Calculated properties

Compound & Space group & Functional & Result & expt. \\
\hline
GaAsO$_4$ & I4$_1$md, tetragonal & HSE06 & calculated least direct gap 2.53 eV; density 6.09 g/cm³; energy above competing phases 106 meV/atom & GaAsO4 (hexagonal, P3121): density = 4.2 g/cm³ (calculated from X-ray cell) \\
ZrSiI & P4/nmm, tetragonal & r2SCAN+rVV10 & share of sunlight that a flat surface absorbs 60 %; plasmonic quality −ε1/ε2 at 633 nm 0.00; reflectance at 633 nm 39 %; transmittance of daylight through a film 10 nm thick 44 %; contrast of the reflectance between polarisations at 633 nm 11 points & - \\